DFT results

Within PBEsol+DMFT, HfNbZn6 in P4/mmm, #123 is found to have an electronic specific heat coefficient of 9.512 mJ/(mol K²).
Within PBEsol+DMFT, TaNi in P4/mmm, #123 is found to have an electronic specific heat coefficient of 5.010 mJ/(mol K²).
Within PBEsol+DMFT, Ru3CrN4 in R-3m, #166 (in the unit cell of Ti3CrN4) is found to have an electronic specific heat coefficient of 49.456 mJ/(mol K²).
Within PBEsol+DMFT, Ta3Nb3Pt2 in R32 (1 + 1 superlattice) is found to have an electronic specific heat coefficient of 25.928 mJ/(mol K²).